Calculated properties

compound & method & result \\
\hline
Nd$_2$O$_2$Te (103) covered by PbI$_2$ (0001) [4H polytype] & r2SCAN+rVV10 & W$_{sep}$ 0.303 J/m²; shortest interfacial contact distance 3.36 angstrom; interface dipole (ID) -0.200 eV \\
stibnite Sb$_2$S$_3$ & HSE06 + SOC & undoped Seebeck coefficient α at 900 K (scattering rate ∝ DOS) -573 μV/K \\